Calculated properties

EAM (force field) gives L10 NiFe [P4/mmm] a unit cell volume (2 atoms) of 22.67 Å³.